| formula | symmetry | system | method | remark | result |
|---|---|---|---|---|---|
| monoclinic silver oxalate | P2₁/c | - | r2SCAN | - | Pugh's ductility index (B/G) 2.40; longitudinal speed of sound 3.92 km/s; shear wave velocity 2.03 km/s; average acoustic velocity 2.27 km/s; Θ_D 294 K; theoretical minimum κ_L 0.84 W/m-K |
| orthorhombic CaLa₂Zn₂ | Cmcm | - | r2SCAN | - | real part of the relative permittivity at 633 nm -9.4; dielectric loss factor ε″ at 633 nm wavelength 19 |
| monoclinic SrTi₃O₇ | P2₁/m | - | LDA | doubtful: it includes the strain energy of another functional's geometry | heat of formation -3.43 eV/atom |
| tetragonal YBi₂Cu₂O₄Se₂ | I4/mmm | - | r2SCAN | - | modulus of rigidity 39.8 GPa; Young's modulus 101 GPa; Poisson ratio 0.27; calculated density 7.65 g/cm³; incompressibility K 66.7 GPa; universal anisotropy 0.83 |
| monoclinic BiSb₂GaTe₆ | Cm | sheet, 2-layer slab | HSE06+D3 | - | mean NN distance 2.819 angstrom; thickness between the outermost atoms 18.51 angstrom; mean interlayer distance 10.66 angstrom |
| triclinic C₆H₁₄Cr₃N₂O₁₀ | P1̄ | - | r²SCAN+U+rVV10 | - | heat of formation -0.69 eV/atom |
| monoclinic La₈Zn₂Ge | C2/m | - | r2SCAN | - | C44 20.7 GPa; C55 6.4 GPa; C66 14.5 GPa; C15 -3.9 GPa; C25 -3.8 GPa; C35 1.4 GPa |
| orthorhombic Mg₂Ag₇Sn₂Sb | Cmmm | 121Sb Mössbauer spectrum | r2SCAN | - | antimony isomer shift referenced to InSb -1.52 mm/s; quadrupole coupling eQV_zz at the Sb site 2.18 mm/s; V_zz at the Sb nucleus -4.97 ×10²¹ V/m²; Sb-site field-gradient asymmetry parameter 0.34 |
| trigonal CaIrSiO₆ | P3̄1c | - | r2SCAN | - | E above hull 73 meV/atom; atomisation energy per atom 5.50 eV/atom; calculated density 5.61 g/cm³; SOC-corrected formation energy -2.077 eV/atom; SOC-corrected cohesive energy 5.43 eV/atom |
| monoclinic Ca₃Mg₂Au₄ | C2/m | - | r2SCAN | - | reflectivity at 450 nm 58 %; reflectivity at 550 nm 70 %; reflectivity at 633 nm 68 %; reflectivity at 650 nm 69 % |
| monoclinic La₄ZnAl | C2/m | - | r2SCAN | metallic, and in good metals electrons carry most of the heat | Pugh's ductility index (B/G) 1.69; longitudinal speed of sound 3.35 km/s; shear wave velocity 1.92 km/s; average acoustic velocity 2.14 km/s; Θ_D 203 K; theoretical minimum κ_L 0.41 W/m-K |
| monoclinic MgCd₄Te₃S₂ | Cm | - | r2SCAN | - | average electron effective mass 0.14 m₀ |
| La10Sn3Te3 | P-62m | - | r2SCAN | - | local magnetic moment on Sn -0.05 μB |
| hexagonal SrMnGe₃ | P6₃/mmc | - | r2SCAN | - | magnitude of C_Q(Mn) 10.7 MHz; highest pure quadrupole resonance frequency of manganese 3.22 MHz; V_zz at the Ge nucleus 1.83 ×10²¹ V/m²; Ge-site field-gradient asymmetry parameter 0.93; magnitude of C_Q(Ge) 8.67 MHz; highest pure quadrupole resonance frequency of germanium 1.34 MHz |
| tetragonal LiGaV₄O₈ | I4̄ | - | r²SCAN+U | - | √⟨u²⟩ per Cartesian component for Li at 0 K 0.078 angstrom; √⟨u²⟩ per Cartesian component for Ga at 0 K 0.036 angstrom; √⟨u²⟩ per Cartesian component for V at 0 K 0.038 angstrom; √⟨u²⟩ per Cartesian component for O at 0 K 0.051 angstrom |
| rhombohedral Pb₂Hg₂Se₃Te | R3m | - | SOGGA | - | average volume per atom 34.3 Å^3/atom |
| YCuO3 | Pnma | at 300 K | r2SCAN | - | cubic force at classical thermal amplitudes (% of harmonic) 16; 100 × τ_4ph⁻¹/τ_total⁻¹ for heat-carrying modes 4; percentage of lattice thermal conductivity from wave-like tunnelling 4 |
| Ag8Mg3Ga4IrF28 | Pm | - | r2SCAN | - | average volume per atom 13.0 Å^3/atom |
| monoclinic lithium indium tungstate | C2/c | - | r2SCAN | - | W–O nearest-neighbor distance 1.78 angstrom; Li–O nearest-neighbor distance 2.05 angstrom; In–O nearest-neighbor distance 2.12 angstrom |
| cubic boron arsenide | F4̄3m | Si_{As}-Hᵢ pair | r2SCAN | - | pairing energy (Si_{As} (q = -1) + Hᵢ (q = +1) → (Si_{As}-Hᵢ) (q = 0), isolated defects minus complex) 1.59 eV; pairing energy (Si_{As} (q = -1) + Hᵢ (q = -1) → (Si_{As}-Hᵢ) (q = -2), isolated defects minus complex) -0.33 eV |
| hexagonal ThAu₂ | P6/mmm | - | r2SCAN | - | modulus of rigidity 35.4 GPa; Young's modulus 96.3 GPa; Poisson ratio 0.36; calculated density 15.2 g/cm³; incompressibility K 108 GPa; universal anisotropy 0.34 |
| rhombohedral NbMn₃Ni₅ | R3 | - | r2SCAN | - | calculated density 8.24 g/cm³; energy above the convex hull of competing phases 188 meV/atom; atomisation energy per atom 4.47 eV/atom; N(E_F) 0.73 per eV per atom |
| BiInSe3 | R3m | - | HSE06 | - | calculated monolayer band gap 1.72 eV |
| rhombohedral SrAg₉Bi₂ | R3̄m | - | r2SCAN | - | ratio of absorption cross-section to particle volume for a small sphere suspended in water at wavelengths of 400 to 700 nm 21 μm²/μm³; ratio of absorption cross-section to particle volume for a small sphere suspended in water at wavelengths of 700 to 1350 nm 4.0 μm²/μm³ |